Simulation summary

We ran r²SCAN on dimagnesium silicate (Mg₂SiO₄) (Fddd, orthorhombic) and found that its volume of the unit cell is 583.0 Å³ and its number of atoms in the cell is 56.
We ran SevenNet-l3i5 (machine-learned potential) on Zn₃NiFeV (I4/mmm, tetragonal) and found that its cell volume is 308.1 Å³, its number of formula units Z is 4 and its volume per atom is 12.84 Å³.
We ran PBE on NbTiO₄ (Pca2₁, orthorhombic) and found that its unit cell volume is 282.5 Å³ and its number of atoms in the cell is 24.
We ran MACE-MPA-0 (machine-learned potential) on anhydrous zinc sulfate (ZnSO₄) (F4̄3m, cubic) and found that its unit cell volume is 493.6 Å³ and its number of atoms in the cell is 24.
We ran HSE06 on AgScSrSeTe₂ (Cmcm, orthorhombic) and found that its conventional cell volume is 655.8 Å³ and its number of formula units Z is 4.
When CdCaSe₂ (P4/mmm, tetragonal) is calculated with MACE-MPA-0 (machine-learned potential), the unit cell volume is 101.8 Å³ and the number of atoms in the cell is 4.
We ran r²SCAN+U on KNiS₂O₈ (P3̄, trigonal) and found that its volume of the conventional unit cell is 156.0 Å³ and its number of formula units Z is 1.
When HgMg₂Te₃ (Cc, monoclinic) is calculated with r²SCAN+rVV10, the unit cell volume is 811.4 Å³ and the number of atoms in the cell is 24.
When Fe2TiO5 (Cc) is calculated with r²SCAN+U, the unit cell volume (32 atoms) is 336.3 Å³.
When Al₂TaO₄ (Imma, orthorhombic) is calculated with r²SCAN, the cell volume V (28 atoms) is 284.5 Å³.
We ran r²SCAN on Rb3BO3 (P21/c) and found that its unit cell volume is 538.2 Å³ and its number of formula units Z is 4.
When WYBa₃As₅ (C2/c, monoclinic) is calculated with r²SCAN, the volume of the unit cell is 2522 Å³ and the number of formula units Z is 8.